LDA predicts that trigonal GeTa2C2Sn [P3m1] has a cell volume of 98.39 Å³ and a number of atoms in the cell of 6.